Q: What does hybrid DFT (HSE06) give for SrCdBiI in R-3m?
A: The calculated VBM–CBM gap is 0.40 eV.

Task: estimate the r2SCAN with HSE06 band edges result for N on Ge's site in CaMgGe in Pnma (in the growth that favours it most) (remark: further charges may be stable).
Answer: formation energy (charge +1, Fermi level at VBM) 1.73 eV, formation energy (charge 0, Fermi level at VBM) 1.73 eV and formation energy (charge -1, Fermi level at VBM) 2.24 eV

Q: What does DFT (r2SCAN) give for S occupying the Si site at the junction of C49 TiSi2(021) with Si(110) (impurity sheet density 1.19×10¹⁴ cm⁻²) (remark: another sort of site lies lower; the contact is strongly strained; an idealized interface; this method failed its lab check)?
A: The relative energy E_rel on an interior Si lattice site (main interface site taken as zero) is 2.34 eV, the energy of an interstitial in bulk Si relative to the main interface site is 2.44 eV, the energy on the substitutional site in the fifth atomic layer of Si relative to the main interface site is 2.24 eV, the relative energy (Si site in the 3rd Si atomic layer vs. main interface site) is 1.54 eV, the energy with respect to the main interfacial site when replacing Si in the first atomic layer of silicon is 0.12 eV and the energy at an interstitial site in the interface with respect to the main interfacial site is -0.97 eV.

Q: What does rev-vdW-DF2 give for Sc substituting for Zr (Sc_Zr) (site 3 of 3) in Zr3SSe3Te2 in P3m1, no. 156 (on 1 of 12 sublattice sites) (remark: doubtful: it includes the strain energy of another functional's geometry)?
A: The energy of substitution is -0.25 eV.